Computed values

r2SCAN+U predicts that Cu₂F₆In in Pnnm has a site-resolved magnetic moment (Cu) of 0.43 Bohr magnetons.